{"formula": "half-Heusler HfPdSn", "sg": "F-43m, No. 216", "xc": "DFT-PBE", "energy of formation [eV/atom]": -0.70}
{"formula": "Sr2MnSnO6", "sg": "Fm-3m, No. 225", "xc": "r2SCAN+U", "energy of formation [eV/atom]": -2.52}
{"formula": "BiIn3Te4", "sg": "I4/mmm, No. 139", "xc": "r2SCAN+rVV10", "energy of formation [eV/atom]": -0.32}
{"formula": "alpha-bismuth tantalate", "xc": "B3LYP", "energy of formation [eV/atom]": -2.41}
{"formula": "Nd3N2Cl", "sg": "P6_3/mmc, No. 194", "xc": "vdW-DF3-opt2", "energy of formation [eV/atom]": -1.71}
{"formula": "Ta8W11SnBi", "sg": "P4mm, No. 99", "xc": "DFT-r2SCAN", "energy of formation [eV/atom]": -0.06}
{"formula": "CrPd12Zn3", "sg": "P4/mmm, No. 123", "xc": "DFT-r2SCAN", "energy of formation [eV/atom]": -0.28}
{"formula": "Hf3NiPdAuAl3", "sg": "P-6, No. 174", "xc": "DFT-r2SCAN", "energy of formation [eV/atom]": -0.69}
{"formula": "VMo3Ru12", "sg": "Imm2, No. 44", "xc": "PET-OMAD-S (machine-learned potential)", "energy of formation [eV/atom]": -0.08}
{"formula": "VPdIr2Pt2", "sg": "Cm, No. 8", "case": "2:2 superlattice", "xc": "DFT-r2SCAN", "energy of formation [eV/atom]": -0.22}
{"formula": "Ba2PdAu", "sg": "P4/mmm", "xc": "DFT-r2SCAN", "energy of formation [eV/atom]": -0.65}
{"formula": "hexagonal close-packed lithium metal", "xc": "DFT-r2SCAN", "energy of formation [eV/atom]": 0.00}
{"formula": "Tl2Ge4O9", "sg": "P6_3/m, No. 176", "xc": "DFT-r2SCAN", "energy of formation [eV/atom]": -1.61}
{"formula": "Zr8N7", "sg": "Fm-3m, No. 225", "xc": "DFT-r2SCAN", "energy of formation [eV/atom]": -1.83}
{"formula": "Ag2Ni3In", "sg": "R-3m, No. 166", "xc": "DFT-PBEsol", "energy of formation [eV/atom]": 0.11}
{"formula": "KHSO3", "sg": "P-1, No. 2", "xc": "TM", "remark": "doubtful: it includes the strain energy of another functional's geometry", "energy of formation [eV/atom]": -1.48}
{"formula": "La6Ru2Sn", "sg": "C2/m, No. 12", "xc": "DFT-r2SCAN", "energy of formation [eV/atom]": -0.41}
{"formula": "Sr2LaNbO6", "sg": "C2/m", "xc": "DFT-r2SCAN", "energy of formation [eV/atom]": -3.28}
{"formula": "Na3HF2", "sg": "Immm, No. 71", "xc": "DFT-r2SCAN", "energy of formation [eV/atom]": -2.06}
{"formula": "Na6OSe2", "sg": "P-3m1, No. 164", "xc": "r2SCAN+D4", "energy of formation [eV/atom]": -1.25}
{"formula": "CaIrAs", "sg": "Pnma", "xc": "DFT-r2SCAN", "energy of formation [eV/atom]": -0.82}
{"formula": "LaAuAlGa2", "sg": "Imm2, No. 44", "xc": "DFT-r2SCAN", "energy of formation [eV/atom]": -0.75}
{"formula": "YCo4B4", "sg": "P42/n", "xc": "DFT-r2SCAN", "energy of formation [eV/atom]": -0.44}
{"formula": "K2MoF5", "sg": "C2/c, No. 15", "xc": "r2SCAN+U", "energy of formation [eV/atom]": -2.97}